Calculated properties

Calculations on PbI2 (space group P63/mmc) with r2SCAN+rVV10 yield a cell volume (6 atoms) of 250.6 Å³.

With DFT (PBEsol), we obtain for LaBi2 (space group P4/nmm) a unit cell volume of 190.8 Å³, a number of atoms in the cell of 6 and a volume per atom of 31.80 Å³.

With MACE-MPA-0 (machine-learned potential), we obtain for Mn2Cu3 (space group I4/mmm) a unit cell volume (10 atoms) of 130.8 Å³.

With PET-MAD-S 1.6 (machine-learned potential), we obtain for LaSc3As4Se4 (space group Pm) a volume of the conventional unit cell (12 atoms) of 258.5 Å³.

With r2SCANh, we obtain for Ag3PO4 (space group I-42m) a volume of the conventional unit cell (16 atoms) of 227.8 Å³.

Calculations on CuAl5 (space group P4/mmm) with EAM (force field) yield a cell volume of 95.33 Å³ and a number of atoms in the cell of 6.

Calculations on Cs2TcO3F3 (space group Cmc21) with r2SCAN+rVV10 yield a volume of the conventional unit cell (Z = 4) of 648.7 Å³.

With PET-OMat-S (machine-learned potential), we obtain for AlGaSbAs (space group Pmm2) a unit cell volume of 107.3 Å³ and a number of atoms in the cell of 4.

With r2SCAN meta-GGA, we obtain for Pd8InSn2 (space group C2/m) a unit cell volume of 360.8 Å³ and a number of formula units Z of 2.

Calculations on Ba6MoWO12 (space group R-3) with mBEEF yield a unit-cell volume (hexagonal axes) of 1111 Å³, a number of formula units Z of 3 and a volume per atom of 18.52 Å³.

Calculations on BaSb2 (space group P6/mmm) with r2SCAN meta-GGA yield a unit cell volume (3 atoms) of 109.9 Å³ and a volume per atom of 36.64 Å³.

With SevenNet-0 (machine-learned potential), we obtain for NiAgCu2Al2 (space group P4mm) a unit cell volume (Z = 1) of 80.03 Å³.